trigonal Cr2 Ni1 O8 Pb1 in P-3m1 by r2SCAN+U => electron DOS effective mass 5.4 m_e, conduction band effective density of states Nc at 300 K 3.1e+20 cm^-3, CB1–CB2 separation within the CBM spin channel 0.00 eV, energy offset to the CBM of the other spin channel 0.01 eV, mh* 5.0 m_e, effective hole mass for density of states calculations 7.9 m_e
LaAlO3(110) (Pm-3m) on Ni(100) (Fm-3m) by r2SCAN+rVV10 (remark: this method missed its lab check) => bulk static εzz of the film material (z along the film normal) 29.5, bulk high-frequency dielectric constant of the film material along the film normal 4.48
Ir3Mg in Cmmm by mBEEF => near-Fermi-level density of states (DOS, window half-width ≈ 0.2 eV) 0.713 states/eV per atom, mean carrier speed at the Fermi energy 5.302 10⁵ m/s
monoclinic Bi1 In1 S3 in P21/m, substitutional erbium on the bismuth site, in the growth that favours it most by r2SCAN+rVV10 with HSE06 band edges (remark: further charges may be stable) => formation energy E_f of the defect with charge +2 for a Fermi level at the top of the valence band -0.11 eV, formation energy E_f of the defect with charge 0 for a Fermi level at the top of the valence band 0.17 eV